DFT results

formula; space group; method; result
Bi2O2Te; I4/mmm, tetragonal; GGA-PBEsol; "volume of the unit cell 198.8 Å³; number of atoms in the cell 10"
Mg3SSeTe; P3m1, trigonal; GGA-PBEsol; volume of the unit cell (Z = 1) 162.5 Å³
La5Sn2Sb; I4/mcm; r2SCAN meta-GGA; volume of the unit cell (Z = 4) 1072 Å³
double perovskite NbYbSr2O6; -; GGA-PBE; "volume of the unit cell (Z = 2) 283.2 Å³; volume per atom 14.16 Å³"
delafossite InAgO2; R-3m, rhombohedral; PET-OMAD-S (machine-learned potential); "volume of the unit cell (hexagonal axes) 176.1 Å³; number of atoms in the cell 12; volume per atom 14.68 Å³"
NiTiSi2; Pmmn, orthorhombic; PET-OMat-S (machine-learned potential); "volume of the unit cell 108.9 Å³; number of atoms in the cell 8"
L21 InTiPd2; -; r2SCAN meta-GGA; "volume of the unit cell 262.2 Å³; number of formula units Z 4"
Rb2GeCl4; C2/m, monoclinic; GGA-PBEsol; volume of the unit cell (14 atoms) 399.3 Å³